| Compound | Symmetry | Theory | Formation energy relative to the convex hull [meV atom⁻¹] | Atomisation energy per atom [eV/atom] | Total DOS at the Fermi energy [per eV per atom] | Band-structure Sommerfeld coefficient γ_band [mJ/(mol K²)] | Density [g/cm³] | measured |
|---|---|---|---|---|---|---|---|---|
| cubic SrB₆ (strontium hexaboride) | Pm-3m | DFT-r2SCAN | 0.0 | 6.09 | 0.009 | 0.14 | 3.44 | density = 3.39 g/cm³ (288 K) |